DFT results

Ba₂FeScO₆ (Fm3̄m, #225) by r2SCAN+U → centroid of the Ba-projected phonon DOS 122 cm⁻¹, centroid of the Fe-projected phonon DOS 321 cm⁻¹, centroid of the Sc-projected phonon DOS 248 cm⁻¹, centroid of the O-projected phonon DOS 372 cm⁻¹
chalcopyrite LiAlTe₂ by Boltzmann equation in the hybrid HSE06 → coherence fraction κC/κL at 300 K (HSE06, BTE) 1.27 %, HSE06 Boltzmann-transport lattice thermal conductivity anisotropy (highest/lowest direction) at 300 K 1.32, lattice thermal conductivity along the least conductive direction at 300 K (BTE, HSE06) 6.61 W/mK, mean frequency-normalised phonon linewidth at 300 K from HSE06 Boltzmann transport 1.22 %, HSE06-BTE ⟨κl⟩ at 300 K 7.32 W/mK, average lattice thermal conductivity at 300 K for a grain size of 20 nm (HSE06) 1.69 W/mK
Rb₃La₃PaSe₈ (R3̄m, #166) by r2SCAN+rVV10 → me* in the ab plane 1.9 m_e, c-axis electron effective mass 1.9 m_e
HfTiPd4Al2 (P-6m2) by r²SCAN → phonon-induced electrical resistivity parallel to the basal plane at 300 K 25.46 μΩ-cm, e-ph resistivity at 300 K (I ∥ c) 51.88 μΩ-cm, electron-phonon coupling parameter 0.470, electron mean free path λ (300 K) 4.635 nm
Cs₂TlSc₃F₁₂ (R3̄m, #166) by r2SCAN shifted to the HSE06 gap → ordinary-ray index of refraction at a wavelength of 589 nm 1.52, refractive index n in the crystallographic c direction at λ = 589 nm 1.57
NaMg₃(HAsO₄)₂(AsO₄) (C2/c, #15) by r2SCAN shifted to the HSE06 gap → RI at 589 nm (along a) 1.67, index of refraction at 589 nm for light polarized perpendicular to the ab-plane 1.68, refractive index at 589 nm for light polarized along b 1.71
Cs3Li3As2 (R-3m) by PBEsol (remark: doubtful) → hole effective mass (harmonic mean over directions) 1.800 m_e
Co₂B₂O₅ (P1̄, #2) by r2SCAN+U → magnetic moment 0.00 Bohr magnetons per atom